DFT results

Q: What does vdW-DF-cx give for VMoNi4 (No. 59)?
A: The DOS within ~0.4 eV of E_F is 0.781 states/eV per atom.